Simulation summary

monoclinic C₄H₈Br₂N₄ (P2₁/c, #14) was studied in r2SCAN + SOC, where its valence-band spin splitting equals 0.00 meV, its coefficient α of the SOC-induced valence-band spin splitting equals 0.00 eV Å, its spin-orbit-induced spin splitting in the conduction band equals 0.00 meV and its conduction-band spin-splitting coefficient α equals 0.00 eV Å. monoclinic C₉H₁₅NO₇ (P2₁, #4) was studied in r2SCAN + SOC, where its valence-band spin splitting equals 0.00 meV and its spin-orbit-induced spin splitting in the conduction band equals 0.00 meV.